When holes in ilmenite AgSbO3 is calculated with HSE06 + spin-orbit coupling, the highest power factor normalised by the relaxation time at 300 K is 34 ×10¹⁰ W/(m K² s), the highest power factor normalised by the relaxation time at 600 K is 46 ×10¹⁰ W/(m K² s) and the highest power factor normalised by the relaxation time at 900 K is 46 ×10¹⁰ W/(m K² s). We ran r²SCAN + spin-orbit coupling on V2MoPd (space group P4/mmm, no. 123) and found that its anisotropy constant K is -0.28 MJ/m³ and its MCA energy is -0.051 meV per magnetic atom. When Ca2HfZrN4 (space group P2/m, no. 10) is calculated with r²SCAN + spin-orbit coupling (remark: The undoped crystal's own electrons and holes change the coefficient by 10 μV/K or more up to 10¹⁸ per cm³ at 900 K, and the second set's often at heavier doping and lower temperature too. Those values hang on the gap, and on giving electrons and holes the same relaxation time. r2SCAN usually makes a gap too narrow. HSE06 gives these bands a gap of 1.37 eV), the intrinsic S at 600 K is -249 uV/K and the intrinsic S at 900 K is -204 uV/K. When Mg substituting for Cu in stannite-type Cu2ZnSiTe4 is calculated with r²SCAN+rVV10 with HSE06 band edges (remark: further charges may be stable), the ε(1+/0) − Ev is 1.01 eV and the donor ionization energy (1+/0) is 0.02 eV. When HfNb3Ga2N2 (space group P3m1, no. 156) is calculated with DFT (PBEsol), the N(E) within ~0.2 eV of EF is 0.513 states/eV per atom, the shear modulus (VRH average) is 91.08 GPa, the polycrystalline Young's modulus (Hill) is 233.9 GPa, the elastic stiffness coefficient c11 is 271.2 GPa, the elastic stiffness coefficient c12 is 94.02 GPa and the elastic stiffness coefficient c13 is 159.6 GPa. When C4H6LiN3O6 (space group P-1, no. 2) is calculated with r²SCAN+rVV10, the Vzz(Li) is 0.108 ×10²¹ V/m², the ηQ(Li) is 0.87, the Li NQCC (absolute value) is 0.104 MHz and the highest ν_NQR(Li) is 0.058 MHz. When NdBi2O4I (space group P4/mmm) (at 600 K) is calculated with DFT (r2SCAN), the median group velocity of heat-carrying phonons along the direction of lowest thermal conductivity is 1.8 km/s and the median relaxation time of heat-carrying phonons along the lowest-κ direction is 18 ps. When electrons in MgZn2O3 (space group Cc, no. 9) is calculated with r²SCAN + spin-orbit coupling, the Seebeck coefficient S at T = 900 K and doping concentration 1e+18 cm⁻³ is -473 uV/K, the Seebeck coefficient S at T = 900 K and doping concentration 1e+19 cm⁻³ is -278 uV/K and the Seebeck coefficient S at T = 900 K and doping concentration 1e+20 cm⁻³ is -112 uV/K. When BaSe3 (space group P-421m, no. 113) is calculated with r²SCAN+rVV10 shifted to the HSE06 gap, the n⊥c (λ = 589 nm) is 3.10 and the index of refraction for c-polarized light (589 nm) is 2.95. When C5H9Br4FeN2 (space group P21, no. 4) is calculated with hybrid DFT (HSE06), the calculated band gap is 3.12 eV. We ran DFT (r2SCAN) on MgAs2O6 (space group P-31m, no. 162) (T/K = 300) and found that its median group velocity of heat-carrying phonons along the direction of lowest thermal conductivity is 2.6 km/s and its median relaxation time of heat-carrying phonons along the lowest-κ direction is 14 ps. When Mg2SnGeP4 (space group I-4, no. 82) is calculated with DFT (r2SCAN), the shear modulus G is 32 GPa and the modulus of elasticity is 83 GPa. We ran PET-OMat-S (machine-learned potential) on Hf2Ir3Ni4 (space group C2/m, no. 12) and found that its E_form is -0.40 eV atom⁻¹. We ran r²SCAN+rVV10 on Cs4RbKSb2 (space group P-6m2, no. 187) and found that its E_form is -0.56 eV atom⁻¹. We ran DFT (r2SCAN) on LaCo3Sn2 (space group P63/mmc, no. 194) and found that its highest spin moment in any atom-centred sphere is 2.15 μ_B, its average spin splitting within 1 eV below the valence band maximum is 0.030 eV, its average spin splitting in the lowest 1 eV of unoccupied states is 0.022 eV, its maximal spin polarization P of the charge current is 0.0 % and its E(best non-AM order) − E(best AM order) is -3.9 meV per magnetic atom. When CsPb2PuBr8 (space group P2/m) is calculated with r²SCAN+rVV10, the magnetic moment per atom is 0.42 μB/atom. We ran DFT (PBEsol) on PtAgCu3 (space group R3m, no. 160) and found that its cell volume per atom is 13.3 Å3/atom. When V5CrMn4 (space group P4/mmm, no. 123) is calculated with DFT (r2SCAN), the interband imaginary permittivity ε″ at 0.5 eV is 53, the interband imaginary permittivity ε″ at 0.75 eV is 47, the interband imaginary permittivity ε″ at 1 eV is 31, the interband imaginary permittivity ε″ at 1.25 eV is 25, the interband imaginary permittivity ε″ at 1.5 eV is 21 and the interband imaginary permittivity ε″ at 2 eV is 18. When a cubic AlAs(110)/tetragonal InGaP2(100) [zincblende (110)] stack, coincidence cell 2 is calculated with r²SCAN+rVV10 with HSE06 band edges (remark: not checked against measurements), the VBM of the film relative to the substrate is -0.22 eV and the CBM of the film relative to the substrate is -0.02 eV. When ordered Mg0.5Zn0.5Hf (space group P4mm, no. 99) is calculated with DFT (PBEsol), the E_form is -0.09 eV atom⁻¹. We ran the RPA on formation and cohesion (on r²SCAN's orbitals) on chalcopyrite AgInS2 (space group I-42d) and found that its E_coh (RPA) is 3.21 eV atom⁻¹. We ran DFT (r2SCAN) on WNiPt2 (space group Pmmm) and found that its C11 is 532 GPa, its C12 is 218 GPa, its C13 is 118 GPa, its C22 is 439 GPa, its C23 is 212 GPa and its C33 is 553 GPa. We ran r²SCAN + spin-orbit coupling on Ca3As2P (space group P-62m, no. 189) (remark: The undoped crystal's own electrons and holes change the coefficient by 10 μV/K or more up to 10¹⁹ per cm³ at 300 K, up to 10²⁰ at 600 K and up to 10²⁰ at 900 K, and the second set's often at heavier doping and lower temperature too. Those values, of which some even have their sign reversed, hang on the gap, and on giving electrons and holes the same relaxation time. r2SCAN usually makes a gap too narrow. HSE06 gives these bands a gap of 0.37 eV) and found that its equilibrium electron-hole pair density of the undoped crystal at 300 K is 2.2e+18 cm⁻³, its equilibrium electron-hole pair density of the undoped crystal at 600 K is 1.6e+19 cm⁻³ and its equilibrium electron-hole pair density of the undoped crystal at 900 K is 4.3e+19 cm⁻³. We ran DFT (r2SCAN) on ZnSnAsP (space group Cc) and found that its avg. Bader charge (Zn) is 0.63 e, its avg. Bader charge (Sn) is 0.93 e, its avg. Bader charge (As) is -0.71 e and its avg. Bader charge (P) is -0.85 e.